ordered In0.5Ga0.5N in P2/m | PET-MAD-S 1.6 (machine-learned potential) | cell volume: 132.3 Å³ | number of atoms in the cell: 12 | volume per atom: 11.03 Å³
BiCuOSe (bismuth copper oxyselenide) in P4/nmm | DFT-HSE06 | cell volume (Z = 2): 138.2 Å³ | volume per atom: 17.28 Å³
HMg16NaTe31Zn15 in Cm | HSEsol | cell volume (Z = 2): 3927 Å³
NaZr2N3 (sodium zirconium nitride) in C2/m | DFT-PBEsol | cell volume: 292.3 Å³ | number of formula units Z: 4